RPBE predicts that smithsonite (zinc(II) carbonate) in R-3c has a unit cell volume (hexagonal axes) of 306.6 Å³, a number of atoms in the cell of 30 and a volume per atom of 10.22 Å³.

r²SCAN predicts that La2SnTe2 in P4/nmm has a volume of the conventional unit cell (10 atoms) of 339.6 Å³.

r²SCAN+rVV10 gives Al4O7Sn in Pmn21 a unit cell volume (24 atoms) of 318.7 Å³.

r²SCAN gives CoKS3Ti in P21/m a conventional cell volume (12 atoms) of 247.8 Å³.

r²SCAN predicts that Fe7Rh in Im-3m has a volume of the unit cell (16 atoms) of 194.4 Å³.

r²SCAN gives AlGa4N6Y in P3m1 a unit cell volume (12 atoms) of 146.7 Å³.

PET-MAD-S 1.6 (machine-learned potential) gives Cs2AgBiSb2 in P-4m2 a volume of the unit cell of 239.2 Å³ and a number of formula units Z of 1.

r²SCAN predicts that Ba3Cu2Ga in C2/m has a unit cell volume of 910.6 Å³ and a number of formula units Z of 4.

r²SCAN+rVV10 gives Tl3YbS3 in P21/m a unit cell volume of 387.7 Å³ and a number of formula units Z of 2.

r²SCAN predicts that Cu2ZnPbS4 in I-42m has a unit cell volume of 330.3 Å³, a number of atoms in the cell of 16 and a volume per atom of 20.65 Å³.

GGA-PBE gives neodymium tetraboride (NdB4) in P4/mbm a cell volume (Z = 4) of 215.8 Å³.

r²SCAN predicts that Sc6Fe2Ir in Immm has a unit cell volume of 696.2 Å³ and a number of atoms in the cell of 36.